DFT results

Calculations on TaNb$_{2}$W$_{3}$ in P4/mmm with DFT-PBEsol yield a density of states within about 0.2 eV of the Fermi level of 0.670 states/eV per atom.

Calculations on Rb2U2PuTe6 in C2/m with r2SCAN+rVV10 yield an energy above hull of 26 meV/atom, a cohesive energy of 4.19 eV/atom, a density of 6.07 g/cm³ and a formation energy with spin-orbit coupling of -1.227 eV/atom.

Calculations on Cu incorporated on the Ge sublattice (CuGe) (site 1 of 2) in IrPd$_{3}$Ge$_{2}$Si$_{2}$ in Pm (site fraction 1/8) with PET-OMat-S (machine-learned potential) yield a substitution energy of 0.88 eV.

Calculations on C$_{2}$H$_{8}$N$_{4}$O$_{3}$ in P2$_{1}$/c (at 1.5 GPa) with DSH yield a computed band gap of 9.29 eV.

With DFT-r2SCAN, we obtain for the (0001) surface of Y2AgCuO4 in P-6m2 (ending in half a plane of Ag over O) a surface energy of 1.15 J/m².

Calculations on Ba$_{2}$SnN$_{2}$ in Cmce with DFT-r2SCAN yield a states at the Fermi level per eV per atom of its element (Ba 5d) of 0.029, a states at the Fermi level per eV per atom of its element (Sn 5s) of 0.019, a states at the Fermi level per eV per atom of its element (Sn 5p) of 0.065 and a states at the Fermi level per eV per atom of its element (N 2p) of 0.083.

Calculations on the CsAu$_{4}$Sb$_{12}$ (110) surface in Im$\bar{3}$ with DFT-r2SCAN yield a surface energy of 0.32 J/m².

Calculations on HgInAlSe$_{4}$ in I$\bar{4}$ with r2SCAN+rVV10 yield a computed band gap of 1.38 eV.

With DFT-HSE06, we obtain for La$_{3}$WN$_{5}$ in I4/mcm a computed least direct gap of 1.64 eV, a computed band gap with spin-orbit coupling of 1.58 eV and a computed least direct gap with spin-orbit coupling of 1.60 eV.

Calculations on MgIr$_{2}$Al in P4/mmm with DFT-r2SCAN yield a reflectance (450 nm) of 46 %, a reflectance (550 nm) of 46 %, a reflectance (633 nm) of 42 % and a reflectance (650 nm) of 41 %.

Calculations on NdBr3 in Cmcm with r2SCAN+rVV10 (remark: 4f levels left out) yield a gap slope with pressure of -138 meV/GPa, a computed gap slope with log volume of 3.01 eV, a computed least direct gap slope with log volume of 1.65 eV and a hydrostatic bulk modulus of 21.9 GPa.

Calculations on LaFeIn$_{2}$ in Cmcm with DFT-r2SCAN yield a mean Bader basin volume (La) of 24.4 Å³, a mean Bader basin volume (Fe) of 18.6 Å³ and a mean Bader basin volume (In) of 26.5 Å³.

Calculations on Y$_{3}$RuAu$_{2}$ in P4/mmm with DFT-r2SCAN yield a width of hyperbolic range of 0.00 eV and a mean interband ε2 from 800 to 2500 nm of 28.

With DFT-HSE06, we obtain for a Ba monovacancy (VBa) in 6H-perovskite Ba$_{3}$MgSb$_{2}$O$_{9}$ (crystallographic site 4f, x/a = 1/3, y/b = 2/3, z/c = 0.09) a transition level above valence band (+2/-1) of 0.47 eV, a transition level below conduction band (+2/-1) of 4.35 eV, a transition level above valence band (-1/-2) of 0.66 eV and a transition level below conduction band (-1/-2) of 4.16 eV.

With r2SCAN+SOC, we obtain for In incorporated on the Ag sublattice (InAg) in BaLa$_{3}$Ag$_{4}$ in P4/mmm (site fraction 1/16) a density of states within about 0.4 eV of the Fermi level of 0.861 states/eV per atom.

With r2SCAN+U, we obtain for PbGaNpCl$_{6}$ in P$\bar{3}$1c a site moments (Np) of 3.71 μB.

With r2SCAN+rVV10, we obtain for C$_{7}$H$_{6}$ClNS in P2$_{1}$/c an electrons per atom (filled shells, S 3p) of 4.4, a band centre from the valence band top (filled shells, S 3p) of -1.26 eV, an electrons per atom (filled shells, Cl 3p) of 5.1 and a band centre from the valence band top (filled shells, Cl 3p) of -3.44 eV.

Calculations on amorphous Zn61Sn39 oxide with r2SCAN+rVV10 (remark: a learned potential made the glass) yield a harmonic heat capacity (500 K) of 0.498 J/(g K) and a harmonic heat capacity (600 K) of 0.513 J/(g K).

Calculations on SnGeTe3 in P-31m with HSE12 yield a density of states within about 0.4 eV of the Fermi level of 0.273 states/eV per atom.

With DFT-HSE06, we obtain for PtPd$_{3}$ in Cmmm a computed band gap of 0.00 eV.

With DFT-r2SCAN, we obtain for the Ba$_{4}$P$_{2}$O (21$\bar{1}$) surface in P2$_{1}$/c a surface energy of 0.52 J/m².

With RPBE, we obtain for the Ti$_{5}$Fe$_{3}$ (001) surface in P4/mmm an adsorption energy of H by RPBE of -0.69 eV, an adsorption energy of CH3 by RPBE of 0.16 eV and an adsorption energy of H less that of CH3 by RPBE of -0.86 eV.

Calculations on La2GeTe in R3m with r2SCAN shifted to the HSE06 gap + SOC yield a computed onset above band gap of 0.00 eV, an onset of direct absorption at 10 per μm of 0.91 eV, a direct absorption at 589 nm of 25 per μm and an efficiency of an ideal solar cell 0.5 μm thick by direct absorption of 3.0 %.

Calculations on valence-band holes in Ba$_{2}$CaB$_{6}$O$_{12}$ in R$\bar{3}$c with r2SCAN + SOC yield a Seebeck coefficient at 300 K (doping 1e+18 per cm³) of 726 μV/K, a Seebeck coefficient at 300 K (doping 1e+19 per cm³) of 527 μV/K, a Seebeck coefficient at 300 K (doping 1e+20 per cm³) of 328 μV/K and a Seebeck coefficient at 300 K (doping 1e+21 per cm³) of 127 μV/K.

With DFT-HSE06, we obtain for SnSeO in P31 (+1% biaxial strain in the (0001) plane, other dimensions held) a computed band gap of 2.05 eV.

With DFT-r2SCAN, we obtain for Sc$_{2}$MgNi in P4/mmm a volume of 19.7 Å³ per atom.

Calculations on ordered Ta$_{0.75}$Nb$_{0.25}$ in P4/mmm with DFT-r2SCAN yield an interband ε2 (3 eV) of 17 and an interband ε2 (5 eV) of 17.

Calculations on a cubic YbPd(110)/tetragonal NbP(001) junction with r2SCAN+rVV10 yield a shortest distance across of 2.64 Å.

Calculations on Cr$_{3}$WTi$_{2}$C$_{6}$ in C2/m with PBEsol+DMFT yield a largest lasting moment of a d shell in the paramagnet of 0.996 μB, a largest instantaneous moment of a d shell of 2.129 μB and a mass enhancement of the quasiparticles of 2.034.

Calculations on Fe$_{4}$Au in I4/m with DFT-r2SCAN yield an electrons per atom (filled shells, Fe 3d) of 6.7, a band centre from the Fermi level (filled shells, Fe 3d) of -2.76 eV, an electrons per atom (filled shells, Au 5d) of 9.6 and a band centre from the Fermi level (filled shells, Au 5d) of -5.57 eV.

With HSE03, we obtain for the La$_{4}$Ag$_{3}$Cu (110) surface in P4/mmm (5.2 Å thin film) a density of states within about 0.2 eV of the Fermi level of 1.243 states/eV per atom.

With DFT (r2SCAN), we obtain for Ba3NbO6 in P1 (start: r²SCAN) a band gap of the r2SCAN run from which G0W0 starts of 1.13 eV.